Calculated properties

With HSE06, we obtain for HfIn3Mg6Zr2 in C2/m, monoclinic a volume of the unit cell (Z = 2) of 511.0 Å³.